According to Boltzmann equation in r²SCAN, Mg3MnTe4 (Pmm2) (temperature: 300) has a mean relative spectral width of the phonon modes at 300 K from Boltzmann transport theory at the r²SCAN level of 0.91 % and a relative coherence contribution to the lattice thermal conductivity at 300 K (BTE, r2SCAN) of 0.71 %.